First-principles data

We ran PET-MAD-S 1.6 (machine-learned potential) on InGa4As4Bi [Imm2] and found that its softest optical mode frequency at q = 0 (negative if unstable) is 43.95 cm⁻¹, its isotropic average of the lattice thermal conductivity tensor at 300 K is 10.52 W/mK and its directionally averaged lattice thermal conductivity at 300 K without isotope scattering is 10.63 W/mK.